Computed values

compound	space group	method	zz component of the Rb electric-field-gradient tensor in its principal axis system [×10²¹ V/m²]	EFG asymmetry parameter η at the Rb site	Rb quadrupolar coupling magnitude [MHz]	highest zero-field quadrupole resonance frequency of the Rb nuclei [MHz]	zz component of the Ti electric-field-gradient tensor in its principal axis system [×10²¹ V/m²]	EFG asymmetry parameter η at the Ti site
Rb2TiSi3O9	P63/m	r2SCAN	6.55	0.00	21.2	10.6	-1.16	0.00